{"compound": "orthorhombic SnInAuSe3", "space_group": "Cmcm", "method": "r2SCAN+rVV10 and r2SCAN", "frequency of the strongest IR mode [cm^-1]": 161, "IR intensity of the most intense mode [km/mol]": 390, "infrared intensity sum [km/mol]": 1762, "maximum polar LO phonon wavenumber [cm^-1]": 231}
{"compound": "Ca2MgSi2O7", "space_group": "P-421m", "method": "r2SCAN", "frequency of the strongest IR mode [cm^-1]": 940, "IR intensity of the most intense mode [km/mol]": 1289, "infrared intensity sum [km/mol]": 7095, "maximum polar LO phonon wavenumber [cm^-1]": 1095}
{"compound": "Fe2SiO4", "space_group": "Pnma", "method": "r2SCAN+U and HSE06", "frequency of the strongest IR mode [cm^-1]": 870, "IR intensity of the most intense mode [km/mol]": 803, "infrared intensity sum [km/mol]": 4351, "maximum polar LO phonon wavenumber [cm^-1]": 1020}